DFT results

* amorphous ZnSnO3, Li(Zn) center: HSE06 (remark: this method missed its lab check; a learned potential made the glass) standard deviation of the site distribution of vertical levels for the 0 to -1 transition, referenced to the valence band top 0.45 eV
* amorphous ZrO2, interstitial Co: HSE06 (remark: this method missed its lab check; a learned potential made the glass; often inside a band) standard deviation of the site distribution of vertical levels for the +2 to +3 transition, referenced to the valence band top 0.35 eV
* amorphous SnO2, holes trapped by the film itself: HSE06 (remark: this method missed its lab check; a learned potential made the glass; often inside a band) standard deviation of the site distribution of vertical levels for the +1 to 0 transition, referenced to the valence band top 0.37 eV
* amorphous La2Si2O7, Yb(La) center: HSE06 (remark: this method missed its lab check; a learned potential made the glass; only 2 of 6 sites gave a value) standard deviation of the site distribution of vertical levels for the +1 to 0 transition, referenced to the valence band top 0.04 eV